Simulation summary

Compound  Symmetry  Case  Theory  Result
B-Ta2O5  -  +1.5% biaxial strain in the (001) plane  GGA-PBEsol  elastic strain energy 3.984 meV/atom; average in-plane stress (tensile positive) 4.015 GPa
GdFeO4  I41/amd  -  r²SCAN+U shifted to the HSE06 gap  refractive index at 589 nm (E ⊥ c) 3.44; refractive index at 589 nm for light polarized along c 4.00
single-layer WSi2N4 in contact with Bi(0001)  -  -  r²SCAN+rVV10  ideal work of separation (unrelaxed) 0.248 J/m2; vertical distance between the monolayer and the surface 3.54 angstrom; work function Φ of the contact 3.92 eV; ΔE_vac on adding the sheet -0.238 eV
SrNiAgGe  P4/nmm  -  r²SCAN  EFG tensor eigenvalue Vzz for Ge 3.94 ×10²¹ V/m²; EFG asymmetry parameter η at the Ge site 0.00; Ge NQCC (absolute value) 18.7 MHz; maximum germanium nuclear quadrupole resonance (NQR) frequency 3.11 MHz